Zr3NbO (Pm-3m)
functional: r²SCAN
Fermi-level DOS projected onto Zr 4d orbitals (per eV per Zr atom): 0.45
Fermi-level DOS projected onto Nb 4d orbitals (per eV per Nb atom): 0.88
Fermi-level DOS projected onto O 2p orbitals (per eV per O atom): 0.028

ScNb4C4 (C2/m)
functional: r²SCAN
shear modulus: 148 GPa
E: 365 GPa

Zr6CrSi2 (P-62m)
functional: r2SCAN+SOC
magnetic anisotropy constant K: -0.087 MJ/m³
magnetic anisotropy energy (MAE): -0.098 meV per magnetic atom

K4PbF6 (R-3c), Pb(4f7/2) photoemission peak
functional: HSE
core-level-to-VBM binding energy difference: 135.26 eV

Fe4Al13 (C2/m)
functional: r²SCAN
maximum ρλ over the transport axes: 81.6 ×10⁻¹⁶ Ω m²

Tl2PdI2Cl2 (Pmm2)
functional: r2SCAN+rVV10 shifted to the HSE06 gap
refractive index at 589 nm for light polarized along a: 2.15
index of refraction for b-polarized light (589 nm): 2.61
refractive index along the c axis at 589 nm: 2.43

Ba3Ag4Al4 (I-43m)
functional: r²SCAN
reflectance at a wavelength of 450 nm: 50 %
reflectance at a wavelength of 550 nm: 54 %
reflectance at a wavelength of 633 nm: 53 %
reflectance at a wavelength of 650 nm: 53 %

SrTiIr (P4/nmm)
functional: r²SCAN
optical dielectric constant (real part, 633 nm): 2.0
imaginary part of the dielectric constant at a wavelength of 633 nm: 17

Hf2TiGe2 (P4/mbm)
functional: BEEF-vdW
mean density of states in a window of roughly ±0.2 eV centred on EF: 0.858 states/eV per atom

AgSb (P21/m)
functional: HSE
computed bandgap energy: 0.00 eV

SbP2O6F2 (P-3)
functional: r2SCAN+rVV10
spacing between the uppermost valence band and the next one of like spin: 2.81 eV

Zr4Pt2O (Fd-3m)
functional: r²SCAN
shear modulus: 59 GPa
E: 159 GPa

MgAg4Sb (C2/m)
functional: r²SCAN
energy width ΔE of the hyperbolic window: 0.00 eV
average interband ε₂ between 800 and 2500 nm: 50

In4Se3S2 (C2/m)
functional: r2SCAN+rVV10
optical dielectric constant (real part, 633 nm): 4.2
imaginary part of the dielectric constant at a wavelength of 633 nm: 2.1

PbZn4S2Te3 (Cm)
functional: r²SCAN
volume per atom: 27.2 Å3/atom

Hf5AgSn3 (P63/mcm)
functional: r²SCAN
elastic stiffness constant C11: 217 GPa
elastic stiffness constant C12: 98.6 GPa
elastic stiffness constant C13: 61.1 GPa
elastic stiffness constant C33: 241 GPa
elastic stiffness constant C44: 50.2 GPa